crystal & symmetry & theory & remark & result \\
\hline
La2Pd2Bi & P4/mbm & r²SCAN & - & magnetic moment per formula unit 0.00 μB \\
BaAgMn2F7 & Imma & PBE+U & - & total magnetic moment 0.00 μB/formula unit \\
BiAsO4 & P21/m & r²SCAN+D4 & - & magnetic moment per formula unit 0.00 μB \\
Eu₃GaO & Cmcm & r²SCAN & - & magnetic moment per formula unit 0.00 μB \\
TaTi₄ & P1̄ & r²SCAN & - & total spin moment 0.00 μB per formula unit \\
Ra8HfZr7O24 & I4/mmm & r²SCAN & - & total spin moment 0.00 μB per formula unit \\
AcGaO₆SrTi & F4̄3m & r²SCAN & - & total magnetic moment per formula unit 0.00 μB \\
BaNiO₂ & Pnma & r²SCAN & - & net moment per formula unit 0.00 μB \\
CsCl-type TaW & - & r²SCAN & - & magnetic moment 0.00 μB/formula unit \\
TlCoBiCl6 & P312 & HSE06 & - & magnetic moment 3.00 μB per formula unit \\
CoHfNiSc & F4̄3m & r²SCAN & - & net magnetic moment 0.00 μB per formula unit \\
CsHgScI6 & R3 & r²SCAN+rVV10 & - & total magnetic moment 0.00 μB/formula unit \\
Cl₉K₃W₂ & R3m & r²SCAN & - & net magnetic moment per formula unit 0.00 μB \\
Mo₁₅O₄₈TiY₁₆ & P1̄ & r²SCAN & - & total spin moment per formula unit 2.00 μB \\
HNi₃Sb & Pm3̄m & r²SCAN & - & total spin moment 0.00 μB per formula unit \\
C₂N₄PbSn & Pmc2₁ & r²SCAN+rVV10 & - & net moment 0.00 μB per formula unit \\
Ca₂MnN₃ & C2/c & r²SCAN & - & total magnetic moment 0.00 μB/formula unit \\
Br₆Cs₂HfTi & P3̄m1 & BLYP & another spin order may be lower & total magnetic moment 1.96 μB per formula unit \\
B2 RuZr & - & r²SCAN & - & magnetic moment per formula unit 0.00 μB \\
Tl2Rh2O7 & Fd-3m & r²SCAN & - & net moment 2.00 μB per formula unit \\
Cu₂LiPS₄ & Pmn2₁ & r²SCANh & - & magnetic moment 0.00 μB per formula unit \\
CoFeNb₁₀ & I4/mmm & BLYP & another spin order may be lower & magnetic moment per formula unit 0.95 μB \\
Fe2Co3Ni & Cmmm & r²SCAN & - & net moment per formula unit 11.92 μB \\
AlLiRh₂ & Fm3̄m & r²SCAN & - & net moment 0.00 μB/formula unit \\
thortveitite-type Mn2P2O7 & C2/m & PBE+U & in its own antiferromagnetic order & magnetic moment 0.00 μB/formula unit \\
AuReTiW & P4/nmm & r²SCAN & - & magnetic moment 0.00 μB per formula unit \\
As₂Cu₂Zn & P4₂/nmc & r²SCAN+rVV10 & - & net moment per formula unit 0.00 μB \\
Pt₂S₃Se₃V & Cm & rev-vdW-DF2 & another spin order may be lower & magnetic moment 1.00 μB per formula unit \\
defect chalcopyrite Al₂CdSe₄ & I4̄ & rev-vdW-DF2 & - & magnetic moment per formula unit 0.00 μB \\
Co₃RuSc₂ & R3̄m & r²SCAN & - & total spin moment per formula unit 4.45 μB \\
HfMg₂N₈TiZr₄ & C2/m & r²SCAN & - & total spin moment 0.00 μB/formula unit \\
Fe5Si3 & Cmcm & r²SCAN & - & magnetic moment 0.00 μB/formula unit \\